compound, space group, method, result
Ag2SiSeTe2, Cmc21, r2SCAN, volume of the unit cell (Z = 4) 682.0 Å³; volume per atom 28.42 Å³
Nb4VB6, Cmmm, PET-OMat-S (machine-learned potential), cell volume (Z = 2) 233.7 Å³; volume per atom 10.62 Å³
Ti10Sn7, P-31m, r2SCAN, unit cell volume 324.7 Å³; number of formula units Z 1; volume per atom 19.10 Å³
platinum, -, PBE, volume of the conventional unit cell 62.29 Å³; number of atoms in the cell 4; volume per atom 15.57 Å³
RuPdGeSi, P21, PET-MAD-S 1.6 (machine-learned potential), unit cell volume (8 atoms) 111.1 Å³; volume per atom 13.89 Å³
Cu2ZnTiTe4, Aem2, PBEsol, unit cell volume (Z = 4) 853.3 Å³; volume per atom 26.67 Å³
Ag2AlInTe4, I-4, PET-OMat-S (machine-learned potential), unit-cell volume 531.6 Å³; number of formula units Z 2
Ga2AlN3, P3m1, PBE+D3(BJ), volume of the unit cell (Z = 1) 67.52 Å³
Pd3AuCu, C2/c, PBEsol, volume of the conventional unit cell 291.7 Å³; number of formula units Z 4; volume per atom 14.59 Å³
Fe2Mo3O8, P63mc, HSE06, unit-cell volume 289.4 Å³; number of atoms in the cell 26
CaCd2Sb2, P-3m1, HSE06, volume of the conventional unit cell (Z = 1) 145.1 Å³; volume per atom 29.01 Å³
SiSSe, P3m1, LDA, volume of the unit cell (3 atoms) 56.94 Å³
V4Mo3, I4/mmm, r2SCAN, unit cell volume 199.2 Å³; number of atoms in the cell 14
Ti4InGa5, P4/m, r2SCAN, unit cell volume 161.9 Å³; number of formula units Z 1
C40 CrSi2, P6222, B3LYP, volume of the conventional unit cell 106.6 Å³; number of formula units Z 3; volume per atom 11.85 Å³
Cs2HgGeSe4, I-4, LDA, unit-cell volume 509.9 Å³; number of atoms in the cell 16
Ca2C6S, R-3m, r²SCAN+rVV10, "volume of the unit cell (hexagonal axes, 54 atoms) 717.7 Å³"
zirconium disulphide, P-3m1, LDA, unit-cell volume 62.66 Å³; number of atoms in the cell 3; volume per atom 20.89 Å³
Pd4CuAl, C2/m, r2SCAN, unit-cell volume (12 atoms) 168.2 Å³
Mg4SiGe, P4/mmm, SevenNet-l3i5 (machine-learned potential), conventional cell volume 130.0 Å³; number of formula units Z 1
GaAlN2, Pmm2, PET-OMat-S (machine-learned potential), unit-cell volume 134.3 Å³; number of atoms in the cell 12
CSi3, Fmm2, PBEsol, cell volume V 243.8 Å³; number of atoms in the cell 16
ThB2C2, P4/mbm, r2SCAN, unit-cell volume (10 atoms) 111.3 Å³; volume per atom 11.13 Å³
Nb3V3O13, Cm, r2SCAN, unit cell volume (Z = 2) 484.1 Å³; volume per atom 12.74 Å³